Computed values

1. Ni1 Pd1 (C2/m): r²SCAN elastic modulus c44 90.2 GPa, elastic modulus c55 63.3 GPa, elastic modulus c66 71.5 GPa, elastic modulus c15 41.0 GPa, elastic modulus c25 5.2 GPa, elastic modulus c35 -32.7 GPa
2. Pt(001) on WO3(−101) (monoclinic tungsten trioxide structure): r2SCAN+rVV10 (remark: this method failed a lab check: a work of adhesion's change between two substrates) separation work 0.53 J m⁻², adhesion energy Wad (capped at twice the metal's surface energy) 0.53 J m⁻², equilibrium contact angle 142 °